{"compound": "AuSnNb2S4", "space_group": "P-3m1, trigonal", "method": "r²SCAN", "L*": 68, "CIELAB a* (+ red, − green)": 6, "yellowness (b*)": 1, "CIELAB chroma": 6}
{"compound": "3R-MoTe2", "space_group": "R3m, rhombohedral", "method": "r2SCAN+rVV10", "principal EFG component V_zz at the Mo site [×10²¹ V/m²]": -7.06, "quadrupole asymmetry parameter for molybdenum": 0.00, "abs(C_Q) for Mo [MHz]": 3.76, "highest ν_NQR(Mo) [MHz]": 1.13}
{"compound": "AcSbS", "space_group": "P4/nmm, tetragonal", "method": "r2SCAN+rVV10", "principal EFG component V_zz at the Sb site [×10²¹ V/m²]": -45.1, "quadrupole asymmetry parameter for antimony": 0.00, "abs(C_Q) for Sb [MHz]": 592, "highest ν_NQR(Sb) [MHz]": 178, "principal EFG component V_zz at the S site [×10²¹ V/m²]": -2.36, "quadrupole asymmetry parameter for sulfur": 0.00}
{"compound": "BaSrOTe", "space_group": "P4/nmm, tetragonal", "method": "r2SCAN+rVV10", "electron mass m* in the basal (ab) plane [m₀]": 0.28, "electron m* (∥ c) [m₀]": 1.2}
{"compound": "SrBi2Ta2O9", "space_group": "Aea2", "experiment": "SrBi2Ta2O9 (Cmc21): electronic permittivity = 5.3", "method": "r²SCAN", "average electronic dielectric constant": 5.11}
{"compound": "V3Se2", "space_group": "I4/mmm, tetragonal", "method": "rVV10", "E_form [eV atom⁻¹]": -0.46}
{"compound": "vanadocene (C10H10V)", "method": "r2SCAN+rVV10", "net magnetization [μB/atom]": 0.00}
{"compound": "LaYCuAg", "space_group": "P4mm", "method": "r²SCAN", "volume [Å³ per atom]": 24.0}